Compound; Symmetry; Theory; Result
Fe9Co2Mn; P4/mmm; SevenNet-0 (machine-learned potential); volume of the unit cell (12 atoms) 137.3 Å³
IrTiO4; P-421m, no. 113; SevenNet-l3i5 (machine-learned potential); "volume of the unit cell 130.7 Å³; number of atoms in the cell 12; volume per atom 10.89 Å³"